{"compound": "trigonal Pt3P2S8", "space_group": "P-3m1", "method": "r2SCAN meta-GGA", "volume of the unit cell (Z = 1) [Å³]": 328.1, "volume per atom [Å³]": 25.24}
{"compound": "orthorhombic HgPb2Sn2Te5", "space_group": "Imm2", "method": "DFT (PBEsol)", "volume of the unit cell (Z = 2) [Å³]": 621.9}
{"compound": "LaMg2B", "space_group": "P6222", "method": "DFT (PBE)", "volume of the unit cell (12 atoms) [Å³]": 262.3}
{"compound": "monoclinic TiO(SO3)", "space_group": "P21/c", "method": "r2SCAN+U+rVV10", "volume of the unit cell [Å³]": 304.1, "number of atoms in the cell": 24}
{"compound": "monoclinic CsRb2UO4", "space_group": "C2/m", "method": "r2SCAN+U", "volume of the unit cell [Å³]": 335.5, "number of formula units Z": 2}
{"compound": "Ag3Pd3Sn2", "space_group": "P-6m2", "method": "r2SCAN meta-GGA", "volume of the unit cell (8 atoms) [Å³]": 138.2}
{"compound": "monoclinic Ru3Co4Ni", "space_group": "Pm", "method": "MACE-MPA-0 (machine-learned potential)", "volume of the unit cell [Å³]": 97.42, "number of atoms in the cell": 8}
{"compound": "GdPtSb", "space_group": "F-43m", "method": "CHGNet 0.3.0 (machine-learned potential)", "volume of the unit cell [Å³]": 295.6, "number of atoms in the cell": 12}
{"compound": "hexagonal Ti2CS", "space_group": "P63/mmc", "method": "DFT (PBEsol)", "volume of the unit cell (8 atoms) [Å³]": 96.98, "volume per atom [Å³]": 12.12}
{"compound": "orthorhombic dimanganese trioxide", "space_group": "Pbca", "method": "optB88-vdW", "volume of the unit cell [Å³]": 848.0, "number of atoms in the cell": 80}
{"compound": "monoclinic iron(III) titanate", "space_group": "C2/c", "method": "r2SCAN meta-GGA", "volume of the unit cell [Å³]": 331.2, "number of formula units Z": 4, "volume per atom [Å³]": 10.35}
{"compound": "tetragonal MnFeOF3", "space_group": "P-421m", "method": "r2SCAN+U", "volume of the unit cell [Å³]": 285.8, "number of atoms in the cell": 24}
{"compound": "monoclinic In2Ga2Se2STe", "space_group": "Cm", "method": "rVV10", "volume of the unit cell [Å³]": 460.1, "number of formula units Z": 2, "volume per atom [Å³]": 28.76}
{"compound": "Ba3Ca3BiSb2H3", "space_group": "R32", "method": "DFT (PBEsol)", "volume of the unit cell (hexagonal axes) [Å³]": 993.6, "number of atoms in the cell": 36}
{"compound": "Sr2GaO3Br", "space_group": "P4/nmm", "method": "r2SCAN+rVV10", "volume of the unit cell [Å³]": 231.4, "number of formula units Z": 2}
{"compound": "tetragonal TiRhPtIn", "space_group": "I-4m2", "method": "r2SCAN meta-GGA", "volume of the unit cell [Å³]": 126.8, "number of formula units Z": 2}
{"compound": "monoclinic Zr2TaMoC4", "space_group": "P2/m", "method": "DFT (PBEsol)", "volume of the unit cell (Z = 1) [Å³]": 91.89, "volume per atom [Å³]": 11.49}
{"compound": "rhombohedral SiSn", "space_group": "R-3m", "method": "MACE-MPA-0 (machine-learned potential)", "volume of the unit cell (hexagonal axes) [Å³]": 324.7, "number of formula units Z": 6, "volume per atom [Å³]": 27.06}
{"compound": "trigonal CaMg2As2", "space_group": "P-3m1", "method": "PET-OMAD-S (machine-learned potential)", "volume of the unit cell [Å³]": 114.5, "number of atoms in the cell": 5, "volume per atom [Å³]": 22.89}
{"compound": "monoclinic MgSbS2Br", "space_group": "C2/m", "method": "SCAN", "volume of the unit cell (Z = 4) [Å³]": 470.2}
{"compound": "Sr2RhAl", "space_group": "R3m", "method": "DFT (PBEsol)", "volume of the unit cell (hexagonal axes) [Å³]": 383.8, "number of formula units Z": 3, "volume per atom [Å³]": 31.98}
{"compound": "hexagonal Y3GeN2", "space_group": "P63/mmc", "method": "r2SCAN meta-GGA", "volume of the unit cell (12 atoms) [Å³]": 211.7, "volume per atom [Å³]": 17.64}
{"compound": "monoclinic Mg2Au4Ga", "space_group": "C2/m", "method": "r2SCAN meta-GGA", "volume of the unit cell (14 atoms) [Å³]": 261.7, "volume per atom [Å³]": 18.69}
{"compound": "monoclinic YInN2", "space_group": "C2/m", "method": "DFT (PBEsol)", "volume of the unit cell (Z = 6) [Å³]": 324.0}